compound; symmetry; system; theory; remark; net spin moment [μB per atom]
LaCeCu2Sn2; P-6m2; 2 + 2 superlattice; DFT-PBE; -; 0.14
Fe2LiOF5; I4_1md, no. 109; -; r2SCAN+U; -; 0.00
GaBe2CuS4; I-4, no. 82; -; DFT (r2SCAN); -; 0.00
NaPd2Si2; I4/mmm; -; DFT-PBEsol; -; 0.00
AuBaP; Cmcm, no. 63; -; r2SCAN+rVV10; -; 0.00
BaPtGa; P213; -; DFT-PBEsol; -; 0.00
Na2S; Pnma; -; DFT (r2SCAN); -; 0.00
In6Co2Mn3Rb; P6/mmm, no. 191; -; DFT (r2SCAN); -; 0.00
Pt2PdCs2Se4; Fmmm, no. 69; -; r2SCAN+rVV10; -; 0.00
Cu2Th; P6/mmm, no. 191; -; DFT (r2SCAN); -; 0.00
MgLiI3; R3, no. 146; -; r2SCAN+rVV10; -; 0.00
ordered Cs0.5Na0.5SrCl3; Pmn2_1, no. 31; -; r2SCAN+rVV10; -; 0.00
ThTe; Fm-3m; -; r2SCAN+rVV10; -; 0.00
rhombohedral NdOF; -; -; r2SCAN+rVV10; 4f moments left out; 0.00
K2C2O5; C2, no. 5; -; r2SCANh; -; 0.00
Tc2MoCs2As3; Amm2, no. 38; -; r2SCAN+rVV10; -; 0.00
BePt3Zr5; P6_3/mcm, no. 193; -; DFT (r2SCAN); -; 0.00
ZnCH2F4; F-43m; -; DFT (r2SCAN); -; 0.00
IrMoP; P-62m, no. 189; -; DFT-PBE; -; 0.00
AlCuNa2P2; P-4m2, no. 115; -; DFT (r2SCAN); -; 0.00
VTiRb2F6; C2/m, no. 12; -; hybrid DFT (HSE06); -; 0.10
KI; Fm-3m; -; r2SCAN+rVV10; -; 0.00
cubic Laves phase Ru2Np; -; -; DFT-PBE; -; 0.87
ordered Rb0.5K0.5Te; P-62m, no. 189; -; r2SCAN+rVV10; -; 0.00
InLiSe2; R-3m, no. 166; -; DFT (r2SCAN); -; 0.00
Be3P2; I41/acd; -; HSEsol; -; 0.00
LaAgGa; I41md; -; DFT (r2SCAN); -; 0.00
CoBeO2; Pna2_1, no. 33; -; r2SCAN+U; -; 0.00
Be2CuSc; Cmcm, no. 63; -; DFT (r2SCAN); -; 0.00
SnTiAl2O6; P-3, no. 147; -; r2SCAN+rVV10; -; 0.00
layered perovskite TiLaNaO4; -; -; hybrid DFT (HSE06); -; 0.00
Al3ZnPd4; Im-3m, no. 229; -; DFT (r2SCAN); -; 0.00